Calculated properties

Ag3 F7 Hf1 [R3m, rhombohedral] was studied in revTPSS, where its formation energy equals -2.16 eV per atom.
Within r²SCAN+rVV10, As3 In4 Sb1 [P4̄3m, cubic] is found to have a sunlight absorbed by an opaque piece of 63 %, a daylight through a 10 nm film of 36 % and a mean interband ε2 from 800 to 2500 nm of 2.9.